formula	symmetry	functional	remark	magnetic moment per formula unit [μB]
orthorhombic ThSn<sub>2</sub>	No. 63	DFT-PBE	-	0.00
monoclinic Ag<sub>2</sub>ZnSnSeS<sub>3</sub>	No. 8	DFT-r2SCAN	-	0.00
tetragonal Mg<sub>5</sub>Pd<sub>3</sub>	No. 140	r2SCAN+rVV10	-	0.00
monoclinic ZrGe<sub>11</sub>N<sub>16</sub>	No. 6	r2SCANh	-	0.00
cubic elpasolite Cs<sub>2</sub>KInCl<sub>6</sub>	-	rev-vdW-DF2	-	0.00
HgTaS2	P63/mmc	r2SCAN+rVV10	-	0.00
tetragonal TiNbO<sub>4</sub>	No. 109	r2SCAN+U	-	0.00
orthorhombic U<sub>3</sub>Pt<sub>3</sub>Ga<sub>8</sub>	No. 71	DFT-r2SCAN	the magnetic order is undecided	8.63
tetragonal Sm<sub>3</sub>Mg<sub>2</sub>N<sub>5</sub>S<sub>2</sub>	No. 99	r2SCAN+rVV10	4f moments left out	0.00
hexagonal Zr<sub>2</sub>NiSiP	No. 194	DFT-r2SCAN	-	0.00
monoclinic Cr<sub>3</sub>RuAs<sub>4</sub>	No. 10	DFT-r2SCAN	another spin order may be lower	8.36
Sc2RhSi2	P4/mbm	DFT-r2SCAN	-	0.00
hexagonal La<sub>6</sub>RuSn<sub>2</sub>	No. 189	DFT-r2SCAN	-	1.20
tetragonal NbFe<sub>2</sub>Ni	No. 123	DFT-r2SCAN	-	2.85
NaCd26Se26At	F-43m	HSEsol	-	0.00
Ca2Co12Si7	P-6	DFT-r2SCAN	-	0.00
CoGa2O4	Imma	revPBE	in its own antiferromagnetic order	0.00
triclinic PbSc<sub>7</sub>In<sub>7</sub>SnF<sub>48</sub>	No. 1	r2SCAN0	-	0.00
trigonal Pt<sub>2</sub>Te	No. 164	r2SCAN+D4	-	0.00
monticellite (calcium magnesium orthosilicate)	-	PBE0	-	0.00
rhombohedral NaCr(CO<sub>3</sub>)<sub>2</sub>	No. 148	r2SCAN+U	-	3.0
monoclinic Ta<sub>7</sub>S<sub>12</sub>	No. 12	r2SCAN+rVV10	the magnetic order is undecided	0.00
monoclinic CaCo<sub>6</sub>O<sub>12</sub>	No. 12	r2SCAN+U	-	0.00
orthorhombic ZrCrB<sub>2</sub>	No. 38	DFT-r2SCAN	-	0.00